covellite CuS / r²SCAN+rVV10 / average voltage vs. Li down to 0.05 V: 1.98 V / gravimetric Li capacity (0.05 V lower cut-off): 561 mAh/g / volume expansion on discharge to 0.05 V vs. Li metal: 72 %